DFT results

Task: estimate the r²SCAN+U result for Fe4B6O12S (Cm).
Answer: mean atoms-in-molecules (AIM) basin volume for Fe 11.2 Å³, mean atoms-in-molecules (AIM) basin volume for B 1.2 Å³, mean atoms-in-molecules (AIM) basin volume for O 12.4 Å³ and mean atoms-in-molecules (AIM) basin volume for S 28.1 Å³

Task: estimate the r²SCAN+rVV10 result for RbNa2ScCl6 (C2).
Answer: mean atoms-in-molecules (AIM) basin volume for Rb 28.2 Å³, mean atoms-in-molecules (AIM) basin volume for Na 8.9 Å³, mean atoms-in-molecules (AIM) basin volume for Sc 9.6 Å³ and mean atoms-in-molecules (AIM) basin volume for Cl 33.8 Å³

Task: estimate the r²SCAN result for H9ReSr (P63/mmc).
Answer: mean atoms-in-molecules (AIM) basin volume for Sr 18.5 Å³, mean atoms-in-molecules (AIM) basin volume for Re 13.3 Å³ and mean atoms-in-molecules (AIM) basin volume for H 7.6 Å³

Q: What does r²SCAN give for BMgO4Y (Pnma)?
A: The mean atoms-in-molecules (AIM) basin volume for Mg is 5.1 Å³, the mean atoms-in-molecules (AIM) basin volume for Y is 12.0 Å³, the mean atoms-in-molecules (AIM) basin volume for B is 1.7 Å³ and the mean atoms-in-molecules (AIM) basin volume for O is 15.4 Å³.

Q: What does r²SCAN give for Au4Ga4Sc3 (Immm)?
A: The mean atoms-in-molecules (AIM) basin volume for Sc is 11.5 Å³, the mean atoms-in-molecules (AIM) basin volume for Au is 23.7 Å³ and the mean atoms-in-molecules (AIM) basin volume for Ga is 17.5 Å³.

Q: What does r²SCAN give for Ag3Ca3Pd (C2/m)?
A: The mean atoms-in-molecules (AIM) basin volume for Ca is 15.4 Å³, the mean atoms-in-molecules (AIM) basin volume for Pd is 27.5 Å³ and the mean atoms-in-molecules (AIM) basin volume for Ag is 32.4 Å³.

Q: What does r²SCAN give for OSiY3 (Pnma)?
A: The mean atoms-in-molecules (AIM) basin volume for Y is 18.6 Å³, the mean atoms-in-molecules (AIM) basin volume for Si is 34.1 Å³ and the mean atoms-in-molecules (AIM) basin volume for O is 14.2 Å³.

Task: estimate the r²SCAN result for Ir4MnTi5 (P4/mmm).
Answer: mean atoms-in-molecules (AIM) basin volume for Ti 9.0 Å³, mean atoms-in-molecules (AIM) basin volume for Mn 15.4 Å³ and mean atoms-in-molecules (AIM) basin volume for Ir 21.0 Å³